Calculated properties

AuAs₂ (space group No. 58)
functional: DFT-HSE06
calculated energy gap including spin-orbit interaction: 0.00 eV

carborundum (SiC) (space group No. 216), diffusion of the Se_Si-V_Si complex, 3C, q=0, unpaired electrons: 2
functional: DFT-r2SCAN
remark: In r2SCAN the search met a form with two or more host atoms on other elements' sites, 1.6 eV under the path's top
E_mig for 3D diffusion: 5.27 eV
highest transition-state energy among solute hops: 0.67 eV

Ca3Hf3TaN8 (space group R-3m)
functional: DFT-r2SCAN
Drude plasma frequency: 1.93 eV
root mean square (RMS) electron velocity on the Fermi surface: 3.02 ×10⁵ m/s
product of electrical resistivity ρ and carrier mean free path λ: 42.3 ×10⁻¹⁶ Ω m²
plasma frequency along the direction where it is lowest: 1.43 eV
largest principal value of ω_p: 2.14 eV
product of bulk resistivity and mean free path (ρ_0λ) along the optimal axis: 35.6 ×10⁻¹⁶ Ω m²

Ba₈Bi₅At (space group No. 82)
functional: r2SCAN+rVV10
energy above the convex hull: 0.0 meV atom⁻¹
crystallographic density D_x: 6.49 g/cm3
formation energy with SOC: -1.282 eV/atom

Pb₄Te₃I₂ (space group No. 12)
functional: r2SCAN+rVV10
energy above the convex hull: 21 meV atom⁻¹
energy of cohesion: 3.09 eV/atom
crystallographic density D_x: 7.17 g/cm3
formation energy with SOC: -0.463 eV/atom

amorphous Hf₂₆.₁Lu₈.₇O₆₅.₂
functional: r2SCAN+rVV10
remark: a learned potential made the glass
ε_∞: 4.21
relative permittivity ε_r (static): 19.7

ThTe(110) grown on MgO(100)
functional: r2SCAN+rVV10
shortest nearest-neighbor distance across the interface: 2.43 Å
interface dipole: 0.966 eV

β-molybdenum digermanide (space group No. 139), p-type conduction
functional: r2SCAN + SOC
remark: The undoped crystal's own electrons and holes change the coefficient by 10 μV/K or more up to 10²⁰ per cm³ at 300 K, up to 10²¹ at 600 K and up to 10²¹ at 900 K, and the second set's often at heavier doping and lower temperature too. Those values, of which some even have their sign reversed, hang on the overlap, and on giving electrons and holes the same relaxation time. HSE06 gives these bands no gap
S at carrier concentration 1e+18 cm⁻³ and T = 900 K: -32 μV/K
S at carrier concentration 1e+19 cm⁻³ and T = 900 K: -32 μV/K
S at carrier concentration 1e+20 cm⁻³ and T = 900 K: -28 μV/K
S at carrier concentration 1e+21 cm⁻³ and T = 900 K: 11 μV/K

Rb2UO4 (space group I4/mmm), at 600 K
functional: DFT-r2SCAN
median heat-carrier speed in the most thermally conductive direction: 2.1 km s⁻¹
median relaxation time τ of the heat carriers in the direction of maximum thermal conductivity: 1.6 ps

ZrNiIrIn (space group F-43m)
functional: DFT-r2SCAN
magnitude of the Ni spin magnetic moment with spin-orbit coupling: 0.67 Bohr magnetons

Rb₂VF₄ (space group No. 139)
functional: r2SCAN+D3(BJ)
magnetic moment: 0.00 Bohr magnetons per atom

TaW₇ (space group No. 229)
functional: DFT-r2SCAN
α_V/3 at 300 K: 4.4 ×10⁻⁶ K⁻¹
mean coefficient of linear thermal expansion from 300 to 1000 K: 4.5 ×10⁻⁶ K⁻¹
direction-averaged linear thermal expansivity at 300 K from a full quasi-harmonic calculation: 4.5 ×10⁻⁶ K⁻¹
mean Gruneisen coefficient γ(300 K): 1.63
(∂P/∂T)_V at 300 K: 4.0 MPa/K
relative volume increase due to zero-point motion: 0.17 % of volume

K2NaTlF6 (space group Fm-3m), holes
functional: r2SCAN + SOC
remark: The holes are so heavy that they may hop rather than move in bands, which the calculation assumes
largest ratio of power factor to scattering time at 300 K: 14 ×10¹⁰ W/(m K² s)
largest ratio of power factor to scattering time at 600 K: 18 ×10¹⁰ W/(m K² s)
largest ratio of power factor to scattering time at 900 K: 20 ×10¹⁰ W/(m K² s)

K₂SrI₄ (space group No. 12)
functional: DFT (LDA)
calculated band-gap energy: 3.36 eV

Ti₄SnO₁₀ (space group No. 2)
functional: DFT-r2SCAN
energy above the convex hull: 30 meV atom⁻¹
energy of cohesion: 6.36 eV/atom
crystallographic density D_x: 4.83 g/cm3
formation energy with SOC: -3.003 eV/atom

Mg₂CoNi₂Zn₅ (space group No. 127)
functional: DFT-r2SCAN
Co 3d partial density of states at the Fermi level per eV per Co atom: 0.39
Ni 3d partial density of states at the Fermi level per eV per Ni atom: 0.43
Zn 3d partial density of states at the Fermi level per eV per Zn atom: 0.006